DFT results

With a dielectric-dependent hybrid with spin–orbit coupling, we obtain for LaLuO3/Ba0.5Pb0.5HfO3, pseudomorphic on BaSnO3(001) a computed first layer's gap of 6.608 eV and a computed second layer's gap of 4.457 eV.